{"formula": "Ca2CdO3", "sg": "#70", "xc": "DFT-HSE06", "computed band gap [eV]": 3.98}
{"formula": "CuAl3Se5", "sg": "P1", "xc": "DFT-HSE06", "computed band gap [eV]": 2.81}
{"formula": "SnTe", "sg": "#160", "xc": "r2SCAN+rVV10", "computed band gap [eV]": 0.24, "experiment": "SnTe (NaCl type, Fm-3m): band gap = 0.18 eV (300 K)"}
{"formula": "C12H12Cl6Cu2Zr", "sg": "#11", "xc": "DFT-HSE06", "computed band gap [eV]": 3.11}
{"formula": "MgCd2WO6", "sg": "R3", "case": "at 2.5 GPa", "xc": "DFT-PBEsol", "computed band gap [eV]": 2.56}
{"formula": "HfPd6Zn", "sg": "P4/mmm", "case": "+1.5% biaxial strain in the (001) plane", "xc": "HISS", "computed band gap [eV]": 0.00}
{"formula": "Ag2F8Mg", "sg": "#97", "xc": "DFT-r2SCAN", "computed band gap [eV]": 1.41}
{"formula": "galena (PbS)", "sg": "#225", "case": "r2SCAN+rVV10 optimized structure", "xc": "r2SCAN0", "computed band gap [eV]": 1.52, "experiment": "band gap = 0.4 eV (bulk)"}
{"formula": "N4SrZr3", "sg": "#166", "xc": "DFT-HSE06", "computed band gap [eV]": 0.00}
{"formula": "rutile FeF2", "sg": "P42/mnm", "xc": "DFT-HSE06", "computed band gap [eV]": 3.59}
{"formula": "Cd4Hg3S6Se", "sg": "#160", "xc": "DFT-HSE06", "computed band gap [eV]": 0.96}
{"formula": "vacancy-ordered double perovskite Br6PdRb2", "sg": "#225", "xc": "DFT-HSE06", "computed band gap [eV]": 1.30}
{"formula": "Cd2PbSe2Te2Zn", "sg": "#8", "xc": "DFT (LDA)", "computed band gap [eV]": 0.82}
{"formula": "InMgRh2", "sg": "#123", "xc": "DFT-r2SCAN", "computed band gap [eV]": 0.00}
{"formula": "C9H8MgN2O6", "sg": "#9", "xc": "DFT-HSE06", "computed band gap [eV]": 4.51}
{"formula": "Ni2YZn", "sg": "#51", "xc": "DFT (LDA)", "computed band gap [eV]": 0.00}